{"compound": "C7H5KO5S", "space_group": "P-1", "method": "r²SCAN+rVV10", "elastic constant (C44) [GPa]": 12.1, "elastic constant (C55) [GPa]": 13.7, "elastic constant (C66) [GPa]": 5.2, "elastic constant (C14) [GPa]": -3.6, "elastic constant (C15) [GPa]": -2.4, "elastic constant (C16) [GPa]": -1.1}
{"compound": "Cu2CdSiTe4", "space_group": "Ama2", "system": "applied [100]–[010] shear of +2.25%", "method": "DFT (r2SCAN)", "remark": "doubtful", "mean electron mass [electron masses]": 0.27}
{"compound": "Y2Ir2Al", "space_group": "C2/c", "method": "DFT (r2SCAN)", "plasma frequency [eV]": 2.30, "rms Fermi velocity [×10⁵ m/s]": 2.55, "resistivity times mean free path [×10⁻¹⁶ Ω m²]": 27.7, "lowest plasma frequency [eV]": 1.60, "highest plasma frequency [eV]": 2.87, "resistivity times mean free path along best axis [×10⁻¹⁶ Ω m²]": 18.8}
{"compound": "RhPt", "space_group": "I41/amd", "method": "r²SCAN+SOC", "density of states within about 0.2 eV of the Fermi level [states/eV per atom]": 1.601, "mean Fermi velocity [10⁵ m/s]": 3.454}